{"formula": "Mn1 O6 Sn2", "sg": "#136", "case": "at 300 K", "xc": "r2SCAN+U", "lattice thermal conductivity (a) [W/(m K)]": 28, "lattice thermal conductivity (b) [W/(m K)]": 28, "lattice thermal conductivity (c) [W/(m K)]": 33}
{"formula": "monocalcium aluminate (CaAl2O4)", "sg": "#11", "case": "at 600 K", "xc": "r²SCAN", "lattice thermal conductivity [W/(m K)]": 8.1, "isotopically pure lattice thermal conductivity [W/(m K)]": 8.1, "lattice thermal conductivity in 100 nm grains [W/(m K)]": 6.4, "lattice thermal diffusivity [mm²/s]": 2.2, "isochoric heat capacity [MJ/(m³ K)]": 3.61, "heat capacity weighted anharmonic linewidth percent of frequency": 2.5}
{"formula": "perovskite YTiO3", "sg": "#62", "case": "at 300 K", "xc": "r2SCAN+U", "lattice thermal conductivity (a) [W/(m K)]": 6.3, "lattice thermal conductivity (b) [W/(m K)]": 5.8, "lattice thermal conductivity (c) [W/(m K)]": 5.9}
{"formula": "O6 Sb1 Sc1 V1", "sg": "#15", "case": "at 300 K", "xc": "r2SCAN+U", "lattice thermal conductivity (a) [W/(m K)]": 7.2, "lattice thermal conductivity (b) [W/(m K)]": 6.1, "lattice thermal conductivity (c) [W/(m K)]": 5.4}
{"formula": "Cd1 Mg14 O16 Zn1", "sg": "#123", "case": "at 300 K", "xc": "r²SCAN", "lattice thermal conductivity [W/(m K)]": 16, "isotopically pure lattice thermal conductivity [W/(m K)]": 16, "lattice thermal conductivity in 100 nm grains [W/(m K)]": 7.5, "lattice thermal diffusivity [mm²/s]": 4.8, "isochoric heat capacity [MJ/(m³ K)]": 3.28, "heat capacity weighted anharmonic linewidth percent of frequency": 1.3}
{"formula": "Cs2HfGe3O9", "sg": "P63/m", "case": "at 300 K", "xc": "r²SCAN", "lattice thermal conductivity [W/(m K)]": 1.3, "isotopically pure lattice thermal conductivity [W/(m K)]": 1.3, "lattice thermal conductivity in 100 nm grains [W/(m K)]": 1.1, "lattice thermal diffusivity [mm²/s]": 0.68, "isochoric heat capacity [MJ/(m³ K)]": 1.91, "heat capacity weighted anharmonic linewidth percent of frequency": 3.9}
{"formula": "Al1 Ni2 Sb1 Zr2", "sg": "#122", "case": "at 300 K", "xc": "r²SCAN", "lattice thermal conductivity [W/(m K)]": 12, "isotopically pure lattice thermal conductivity [W/(m K)]": 12, "lattice thermal conductivity in 100 nm grains [W/(m K)]": 7.0, "lattice thermal diffusivity [mm²/s]": 5.7, "isochoric heat capacity [MJ/(m³ K)]": 2.10, "heat capacity weighted anharmonic linewidth percent of frequency": 0.56}
{"formula": "NbFeSb", "sg": "F-43m", "case": "at 600 K", "xc": "r²SCAN", "lattice thermal conductivity [W/(m K)]": 15, "isotopically pure lattice thermal conductivity [W/(m K)]": 15, "lattice thermal conductivity in 100 nm grains [W/(m K)]": 11, "lattice thermal diffusivity [mm²/s]": 6.2, "isochoric heat capacity [MJ/(m³ K)]": 2.34, "heat capacity weighted anharmonic linewidth percent of frequency": 1.0}
{"formula": "As2 Ba1 Mg1 Sr1", "sg": "#36", "case": "at 600 K", "xc": "r2SCAN+rVV10", "lattice thermal conductivity [W/(m K)]": 1.3, "isotopically pure lattice thermal conductivity [W/(m K)]": 1.3, "lattice thermal conductivity in 100 nm grains [W/(m K)]": 1.0, "lattice thermal diffusivity [mm²/s]": 0.94, "isochoric heat capacity [MJ/(m³ K)]": 1.36, "heat capacity weighted anharmonic linewidth percent of frequency": 3.3}
{"formula": "Ba4 Ir3 O12 Ta1", "sg": "#166", "case": "at 600 K", "xc": "r²SCAN", "lattice thermal conductivity (a) [W/(m K)]": 2.2, "lattice thermal conductivity (b) [W/(m K)]": 2.2, "lattice thermal conductivity (c) [W/(m K)]": 2.9}
{"formula": "Ca2AlVO5", "sg": "Cm", "case": "at 600 K", "xc": "r2SCAN+U", "lattice thermal conductivity [W/(m K)]": 2.4, "isotopically pure lattice thermal conductivity [W/(m K)]": 2.4, "lattice thermal conductivity in 100 nm grains [W/(m K)]": 2.3, "lattice thermal diffusivity [mm²/s]": 0.76, "isochoric heat capacity [MJ/(m³ K)]": 3.19, "heat capacity weighted anharmonic linewidth percent of frequency": 5.5}
{"formula": "sodium orthotitanate (Na4TiO4)", "sg": "#2", "case": "at 300 K", "xc": "r²SCAN", "lattice thermal conductivity [W/(m K)]": 3.7, "isotopically pure lattice thermal conductivity [W/(m K)]": 3.7, "lattice thermal conductivity in 100 nm grains [W/(m K)]": 2.9, "lattice thermal diffusivity [mm²/s]": 1.5, "isochoric heat capacity [MJ/(m³ K)]": 2.44, "heat capacity weighted anharmonic linewidth percent of frequency": 2.8}